According to DFT-HSE06, Br₆Cs₂MoRb (Fm3̄m) has a sizes of the largest moments within atomic spheres (Mo) of 2.23 μB. According to DFT-HSE06, Cu₂KO₄Y (P4/mmm) has a sizes of the largest moments within atomic spheres (Cu) of 0.65 μB. According to DFT-HSE06, C₄H₈CuN₂O₄ (P2₁/c) has a sizes of the largest moments within atomic spheres (Cu) of 0.73 μB. According to DFT-HSE06, inverse trirutile Mn₂O₆Te (P4₂/mnm) has a sizes of the largest moments within atomic spheres (Mn) of 3.39 μB. At the DFT-HSE06 level, NiO₆PtRh (P3̄1c) shows a sizes of the largest moments within atomic spheres (Ni) of 1.65 μB, a sizes of the largest moments within atomic spheres (Rh) of 0.74 μB, a sizes of the largest moments within atomic spheres (O) of 0.25 μB and a sizes of the largest moments within atomic spheres (Pt) of 0.19 μB. At the DFT-HSE06 level, MoO₇P₂ (P2₁) shows a sizes of the largest moments within atomic spheres (Mo) of 1.12 μB. At the DFT-HSE06 level, LiTlMnCl6 (P312) shows a sizes of the largest moments within atomic spheres (Mn) of 4.46 μB. According to DFT-HSE06, Br₆In₂NaPb (R3) has a sizes of the largest moments within atomic spheres (In) of 0.31 μB. According to DFT-HSE06, N₂NaNiO₆ (R3̄) has a sizes of the largest moments within atomic spheres (Ni) of 1.63 μB and a sizes of the largest moments within atomic spheres (N) of 0.15 μB. According to DFT-HSE06, C₂Ca₂CoN₂ (Ibam) has a sizes of the largest moments within atomic spheres (Co) of 1.12 μB. According to DFT-HSE06, Ti3O5 (P2/c) has a sizes of the largest moments within atomic spheres (Ti) of 0.65 μB. According to DFT-HSE06, C₂CsNiO₆ (C2/c) has a sizes of the largest moments within atomic spheres (Ni) of 1.66 μB. At the DFT-HSE06 level, orthorhombic O₅SV shows a sizes of the largest moments within atomic spheres (V) of 0.73 μB and a sizes of the largest moments within atomic spheres (O) of 0.12 μB. According to DFT-HSE06, Co₂S₆Ta₉ (P6̄2m) has a sizes of the largest moments within atomic spheres (Co) of 1.43 μB. According to DFT-HSE06, SrMnO3 (P63mc) has a sizes of the largest moments within atomic spheres (Mn) of 2.56 μB. As measured, SrMnO3 (cubic, Pm-3m) has an ordered moment of 2.6 μB (for Mn, 77 K). At the DFT-HSE06 level, CoCuF₄ (I4/mcm) shows a sizes of the largest moments within atomic spheres (Co) of 2.73 μB and a sizes of the largest moments within atomic spheres (Cu) of 0.82 μB.